DFT results

Compound & Space group & Method & Remark & Result \\
\hline
CsMn4AsSe3 & Amm2 & HSE06 & - & conventional cell volume 577.1 Å³; number of atoms in the cell 18 \\
ferruccite (NaBF$_{4}$) & - & MACE-MPA-0 (machine-learned potential) & - & conventional cell volume (24 atoms) 306.2 Å³ \\
Ti15NbO32 & P-4m2 & r²SCAN+U & - & unit-cell volume (48 atoms) 555.4 Å³ \\
orthorhombic Hf1 Ni3 & Pmmn, no. 59 & GGA-PBEsol & - & cell volume V (Z = 2) 100.4 Å³ \\
orthorhombic Ga2 La1 Y1 & Amm2, no. 38 & SevenNet-l3i5 (machine-learned potential) & - & conventional cell volume (8 atoms) 209.8 Å³ \\
tetragonal Rh2 Sn2 Zn1 & P4/mbm, no. 127 & r²SCAN & - & cell volume (Z = 2) 174.2 Å³ \\
tetragonal Co1 Cu8 Ir1 Ni2 & I4/mmm, no. 139 & optPBE-vdW & - & unit cell volume 289.9 Å³; number of atoms in the cell 24; volume per atom 12.08 Å³ \\
tetragonal Br4 Cd3 F2 & I4/mmm, no. 139 & SevenNet-0 (machine-learned potential) & - & unit-cell volume 565.4 Å³; number of atoms in the cell 18 \\
Rh3AgSn2 & P-3m1 & r²SCAN & - & cell volume (Z = 1) 97.62 Å³ \\
NaCl-type LiI & - & GGA-PBE & - & cell volume 217.9 Å³; number of atoms in the cell 8 \\
MgYPdAg & F-43m & r²SCAN & - & unit-cell volume (Z = 4) 320.2 Å³ \\
cubic Cd1 Te4 Zn3 & P$\bar{4}$3m, no. 215 & GGA-PBEsol & - & cell volume V 233.9 Å³; number of atoms in the cell 8; volume per atom 29.24 Å³ \\
MnV2S4 & P-1 & GGA-PBEsol & not the ground state; doubtful & unit-cell volume (7 atoms) 100.7 Å³ \\
tetragonal Mg1 Sc1 Ta1 & I4mm, no. 107 & GGA-PBEsol & - & conventional cell volume (Z = 2) 122.0 Å³ \\
triclinic Au1 Br7 Te1 & P1, no. 1 & rev-vdW-DF2 & - & conventional cell volume (Z = 1) 295.7 Å³ \\
monoclinic Ge2 Si3 & C2/m, no. 12 & LDA & - & conventional cell volume 411.4 Å³; number of formula units Z 4 \\
FeAu5 & C2/m & GGA-PBEsol & - & unit cell volume 195.4 Å³; number of atoms in the cell 12 \\
Heusler NbCo$_{2}$Al & Fm$\bar{3}$m, no. 225 & LAK & - & unit cell volume (16 atoms) 218.6 Å³; volume per atom 13.66 Å³ \\
orthorhombic HgO & - & LDA & - & unit cell volume (8 atoms) 122.8 Å³; volume per atom 15.35 Å³ \\
Li2HgCl3I & P1 & rev-vdW-DF2 & - & conventional cell volume 194.5 Å³; number of formula units Z 1; volume per atom 27.79 Å³ \\
Heusler Co$_{2}$ZnGe & - & r²SCAN & - & unit cell volume 184.3 Å³; number of atoms in the cell 16 \\
monoclinic Ga2 Ge2 Mg1 O8 & P2$_{1}$/c, no. 14 & r²SCAN & - & unit cell volume 331.0 Å³; number of atoms in the cell 26 \\
cubic Cd3 Mg1 O4 & P$\bar{4}$3m, no. 215 & GGA-PBEsol & - & unit cell volume 119.5 Å³; number of formula units Z 1 \\
cubic Li2 Mg1 Pb1 & Fm$\bar{3}$m, no. 225 & PET-OMat-S (machine-learned potential) & - & unit-cell volume 312.7 Å³; number of atoms in the cell 16 \\